PBEsol+DMFT gives FeNbTa4 (space group C2/m) a maximum long-time d-shell magnetic moment in the paramagnetic phase of 0.353 μ_B, a highest instantaneous on-site magnetic moment of the d electrons of 1.794 μ_B and an effective mass enhancement of 1.172.
PBEsol+DMFT gives the (11-20) surface plane of ILaNiO6 (space group P312) (film 10.4 angstroms in thickness) a maximum long-time d-shell magnetic moment in the paramagnetic phase of 1.111 μ_B and a highest instantaneous on-site magnetic moment of the d electrons of 1.435 μ_B.
PBEsol+DMFT gives β-Mn2V2O7 (space group C2/m) (-0.8% biaxial strain in the (001) plane) a maximum long-time d-shell magnetic moment in the paramagnetic phase of 4.811 μ_B and a highest instantaneous on-site magnetic moment of the d electrons of 4.831 μ_B.
PBEsol+DMFT gives CSe2V2 (space group R-3m) a maximum long-time d-shell magnetic moment in the paramagnetic phase of 0.101 μ_B, a highest instantaneous on-site magnetic moment of the d electrons of 1.768 μ_B and an effective mass enhancement of 1.182.
PBEsol+DMFT gives Sc4Mn2Fe2Si3Ge (space group Pm) (2 + 2 superlattice) a maximum long-time d-shell magnetic moment in the paramagnetic phase of 2.759 μ_B and a highest instantaneous on-site magnetic moment of the d electrons of 3.136 μ_B.
PBEsol+DMFT gives Cu2MnSe4Si (space group I-42m) (biaxial ε_∥ = +0.8%, (001) plane) a maximum long-time d-shell magnetic moment in the paramagnetic phase of 4.828 μ_B and a highest instantaneous on-site magnetic moment of the d electrons of 4.846 μ_B.
PBEsol+DMFT predicts that InNbPt (space group P-62m) has a maximum long-time d-shell magnetic moment in the paramagnetic phase of 0.198 μ_B, a highest instantaneous on-site magnetic moment of the d electrons of 1.766 μ_B and an effective mass enhancement of 1.120.
PBEsol+DMFT predicts that ordered Hf0.5Zr0.5TaV2Ge2 (space group I4mm) has a maximum long-time d-shell magnetic moment in the paramagnetic phase of 0.105 μ_B, a highest instantaneous on-site magnetic moment of the d electrons of 1.823 μ_B and an effective mass enhancement of 1.123.
PBEsol+DMFT gives MoNTa (space group P4/nmm) a maximum long-time d-shell magnetic moment in the paramagnetic phase of 0.008 μ_B, a highest instantaneous on-site magnetic moment of the d electrons of 1.709 μ_B and an effective mass enhancement of 1.052.
PBEsol+DMFT gives 2H-NbS2 (+6.75% [1-100]/[0001] shear strain) a maximum long-time d-shell magnetic moment in the paramagnetic phase of 0.246 μ_B, a highest instantaneous on-site magnetic moment of the d electrons of 1.691 μ_B and an effective mass enhancement of 1.168.
PBEsol+DMFT gives AlNiSn (space group F-43m) a maximum long-time d-shell magnetic moment in the paramagnetic phase of 0.023 μ_B, a highest instantaneous on-site magnetic moment of the d electrons of 0.939 μ_B and an effective mass enhancement of 1.062.
PBEsol+DMFT predicts that Br5Cs2MoO (space group I4mm) has a maximum long-time d-shell magnetic moment in the paramagnetic phase of 0.945 μ_B and a highest instantaneous on-site magnetic moment of the d electrons of 1.766 μ_B.
PBEsol+DMFT gives Bi6FeO12 (space group R-3) a maximum long-time d-shell magnetic moment in the paramagnetic phase of 3.026 μ_B and a highest instantaneous on-site magnetic moment of the d electrons of 3.287 μ_B.
PBEsol+DMFT gives CaMo2O5 (space group P21/m) (biaxial ε_∥ = +1.5%, (100) plane) a maximum long-time d-shell magnetic moment in the paramagnetic phase of 0.173 μ_B, a highest instantaneous on-site magnetic moment of the d electrons of 1.610 μ_B and an effective mass enhancement of 1.127.
PBEsol+DMFT gives CaVO2H (space group P4/mmm) (remark: not the ground state) a maximum long-time d-shell magnetic moment in the paramagnetic phase of 1.582 μ_B, a highest instantaneous on-site magnetic moment of the d electrons of 2.122 μ_B and an effective mass enhancement of 4.487.
PBEsol+DMFT gives KH2MnPO5 (space group Pmn21) (remark: not the ground state) a maximum long-time d-shell magnetic moment in the paramagnetic phase of 4.870 μ_B and a highest instantaneous on-site magnetic moment of the d electrons of 4.883 μ_B.
PBEsol+DMFT gives the neutral Au vacancy (V_Au) (14-fold site) in Au4Ti3 (space group I4/mmm) (35-site supercell) a maximum long-time d-shell magnetic moment in the paramagnetic phase of 0.500 μ_B and a highest instantaneous on-site magnetic moment of the d electrons of 1.705 μ_B.
PBEsol+DMFT predicts that CoNi6Sb (space group P4/mmm) (+0.5% biaxial strain in the (110) plane) has a maximum long-time d-shell magnetic moment in the paramagnetic phase of 1.533 μ_B and a highest instantaneous on-site magnetic moment of the d electrons of 1.845 μ_B.
PBEsol+DMFT predicts that Ti4ZrFe5 (space group P4/mmm) (at 6 GPa) has a maximum long-time d-shell magnetic moment in the paramagnetic phase of 0.183 μ_B, a highest instantaneous on-site magnetic moment of the d electrons of 1.662 μ_B and an effective mass enhancement of 1.303.
PBEsol+DMFT predicts that FeIr9V2 (space group P4/mmm) (remark: not the ground state) has a maximum long-time d-shell magnetic moment in the paramagnetic phase of 2.135 μ_B and a highest instantaneous on-site magnetic moment of the d electrons of 2.546 μ_B.
PBEsol+DMFT predicts that ordered TiBr1.5Cl0.5I (space group Pm) has a maximum long-time d-shell magnetic moment in the paramagnetic phase of 0.622 μ_B, a highest instantaneous on-site magnetic moment of the d electrons of 1.488 μ_B and an effective mass enhancement of 1.700.
PBEsol+DMFT predicts that FeIY (space group P-3m1) has a maximum long-time d-shell magnetic moment in the paramagnetic phase of 0.783 μ_B, a highest instantaneous on-site magnetic moment of the d electrons of 1.940 μ_B and an effective mass enhancement of 2.009.
PBEsol+DMFT predicts that Fe incorporated on the Rh sublattice (Fe_Rh) in Co2IrRh (space group I-4m2) (site fraction 1/9) has a maximum long-time d-shell magnetic moment in the paramagnetic phase of 1.064 μ_B and a highest instantaneous on-site magnetic moment of the d electrons of 2.126 μ_B.
PBEsol+DMFT predicts that HfMoN (space group P4/nmm) has a maximum long-time d-shell magnetic moment in the paramagnetic phase of 0.043 μ_B, a highest instantaneous on-site magnetic moment of the d electrons of 1.726 μ_B and an effective mass enhancement of 1.067.
PBEsol+DMFT predicts that LuNi3Cu2 (space group P6/mmm) has a maximum long-time d-shell magnetic moment in the paramagnetic phase of 0.125 μ_B, a highest instantaneous on-site magnetic moment of the d electrons of 1.002 μ_B and an effective mass enhancement of 1.499.
PBEsol+DMFT gives Mn3Al (space group Fm-3m) (remark: not the ground state) a maximum long-time d-shell magnetic moment in the paramagnetic phase of 2.870 μ_B and a highest instantaneous on-site magnetic moment of the d electrons of 3.232 μ_B.
PBEsol+DMFT gives B20 MnSi a maximum long-time d-shell magnetic moment in the paramagnetic phase of 0.631 μ_B, a highest instantaneous on-site magnetic moment of the d electrons of 1.943 μ_B and an effective mass enhancement of 1.772.
PBEsol+DMFT gives AsCoPt (space group F-43m) (lattice parameters set to CoNiAs values) a maximum long-time d-shell magnetic moment in the paramagnetic phase of 0.207 μ_B, a highest instantaneous on-site magnetic moment of the d electrons of 1.351 μ_B and an effective mass enhancement of 1.352.
PBEsol+DMFT gives BHf3P2Ru3 (space group P-62m) a maximum long-time d-shell magnetic moment in the paramagnetic phase of 0.071 μ_B, a highest instantaneous on-site magnetic moment of the d electrons of 1.495 μ_B and an effective mass enhancement of 1.091.
PBEsol+DMFT predicts that CoPdNi4 (space group P3m1) (-1.2% uniaxial strain along [11-20]) has a maximum long-time d-shell magnetic moment in the paramagnetic phase of 1.263 μ_B, a highest instantaneous on-site magnetic moment of the d electrons of 1.778 μ_B and an effective mass enhancement of 2.638.
PBEsol+DMFT gives ScCo2Pb (space group Fm-3m) a maximum long-time d-shell magnetic moment in the paramagnetic phase of 0.566 μ_B, a highest instantaneous on-site magnetic moment of the d electrons of 1.456 μ_B and an effective mass enhancement of 2.264.
PBEsol+DMFT predicts that PV (space group Pnma) has a maximum long-time d-shell magnetic moment in the paramagnetic phase of 0.172 μ_B, a highest instantaneous on-site magnetic moment of the d electrons of 1.853 μ_B and an effective mass enhancement of 1.260.